Calculated properties

Calculations on hexagonal Au3Cr7O12 (space group P-62m, no. 189) with r2SCAN+U yield a unit cell volume (Z = 2) of 492.8 Å³. Calculations on KF (space group Fm-3m) with PBEsol yield a unit cell volume (8 atoms) of 148.2 Å³ and a volume per atom of 18.53 Å³. Calculations on orthorhombic YBiO3 (space group Pnma, no. 62) with HSE06+D3 yield a unit cell volume (20 atoms) of 273.4 Å³. With r2SCAN, we obtain for Hf2ZrNiIr2Al3 (space group Amm2) a unit cell volume of 298.8 Å³ and a number of atoms in the cell of 18. Calculations on orthorhombic Ag2S (space group Cmcm, no. 63) with r2SCAN (remark: doubtful: it relaxed to a cell whose proportions differ from the given one's by over 8%) yield a unit cell volume (12 atoms) of 244.7 Å³. With r2SCAN+U, we obtain for α-Fe2O3 (space group R-3c, no. 167) a unit cell volume (hexagonal axes) of 304.2 Å³, a number of formula units Z of 6 and a volume per atom of 10.14 Å³. Calculations on monoclinic SiC3O8 (space group C2, no. 5) with WC yield a unit cell volume (Z = 2) of 237.1 Å³. Calculations on monoclinic Ta4Mn5NbNi2 (space group C2/m, no. 12) with PBEsol yield a unit cell volume of 318.2 Å³ and a number of atoms in the cell of 24. Calculations on triclinic MgLa6Pb (space group P1, no. 1) with PET-OMat-S (machine-learned potential) yield a unit cell volume (8 atoms) of 272.9 Å³. With r2SCAN, we obtain for Ruddlesden–Popper Na2Gd2Ti3O10 a unit cell volume (Z = 2) of 408.7 Å³ and a volume per atom of 12.02 Å³. With HSEsol+SOC, we obtain for rhombohedral LaZnAsN (space group R3m, no. 160) a unit cell volume (hexagonal axes) of 245.0 Å³ and a number of formula units Z of 3. Calculations on tetragonal CuZn (space group P4/mmm, no. 123) with PBEsol yield a unit cell volume (2 atoms) of 24.73 Å³. Calculations on tetragonal ZrVP (space group I4/mmm, no. 139) with r2SCAN yield a unit cell volume of 186.0 Å³, a number of atoms in the cell of 12 and a volume per atom of 15.50 Å³. With r2SCAN, we obtain for monoclinic Ba4SiGe3 (space group Cm, no. 8) a unit cell volume of 523.5 Å³ and a number of atoms in the cell of 16. Calculations on cubic Co2BeGa (space group Fm-3m, no. 225) with MACE-MPA-0 (machine-learned potential) yield a unit cell volume of 166.9 Å³ and a number of atoms in the cell of 16. With PBEsol, we obtain for emplectite CuBiS2 a unit cell volume of 339.1 Å³ and a number of formula units Z of 4. With Stillinger-Weber (force field), we obtain for trigonal CdHgZnSe3 (space group P3m1, no. 156) a unit cell volume of 156.2 Å³ and a number of atoms in the cell of 6. Calculations on rhombohedral K4ZnSb2 (space group R-3m, no. 166) with PBEsol yield a unit cell volume (hexagonal axes, 21 atoms) of 872.9 Å³. Calculations on monoclinic GaB5N5P (space group Cm, no. 8) with PBE+D3(BJ) yield a unit cell volume of 287.0 Å³ and a number of formula units Z of 2. Calculations on tetragonal Li2ZnCl4 (space group P-42m, no. 111) with PET-OMAD-S+D3(BJ) (machine-learned potential) yield a unit cell volume (Z = 1) of 146.7 Å³. With r2SCAN, we obtain for cubic HfPd (space group Pm-3m, no. 221) a unit cell volume of 36.06 Å³, a number of atoms in the cell of 2 and a volume per atom of 18.03 Å³. With r2SCAN, we obtain for Na2TiTeO6 (space group R-3) a unit cell volume (hexagonal axes) of 329.7 Å³ and a number of atoms in the cell of 30. With PET-OMat-S (machine-learned potential), we obtain for tetragonal Ti4Ag7Au (space group I4mm, no. 107) a unit cell volume (Z = 2) of 422.3 Å³. With PET-OMat-S (machine-learned potential), we obtain for marcasite-type CrSb2 (remark: doubtful: it relaxed to a cell whose proportions differ from the given one's by over 8%) a unit cell volume (Z = 2) of 142.2 Å³ and a volume per atom of 23.69 Å³. Calculations on A15 Nb3Ge (space group Pm-3n) with r2SCAN yield a unit cell volume (Z = 2) of 136.1 Å³ and a volume per atom of 17.01 Å³. With r2SCAN+rVV10, we obtain for orthorhombic In2AlAs3 (space group Cmc21, no. 36) a unit cell volume (24 atoms) of 627.1 Å³ and a volume per atom of 26.13 Å³. Calculations on trigonal Hf2MoN3 (space group P-3m1, no. 164) with PBE yield a unit cell volume (6 atoms) of 67.09 Å³. Calculations on cubic Mg4P6Sb12S (space group I-43m, no. 217) with r2SCAN+D4 yield a unit cell volume (46 atoms) of 1473 Å³ and a volume per atom of 32.03 Å³. Calculations on orthorhombic Al2B4N5Sb (space group Amm2, no. 38) with PBE+D3(BJ) yield a unit cell volume of 316.9 Å³ and a number of formula units Z of 2. Calculations on monoclinic Mn4OsGa (space group C2/m, no. 12) with PBEsol (remark: doubtful) yield a unit cell volume of 145.6 Å³ and a number of formula units Z of 2. Calculations on hexagonal NaAgBrCl (space group P-6m2, no. 187) with HSEsol yield a unit cell volume of 109.0 Å³ and a number of formula units Z of 1. Calculations on CaRh2P2 (space group I4/mmm) with PBEsol yield a unit cell volume (Z = 2) of 152.8 Å³.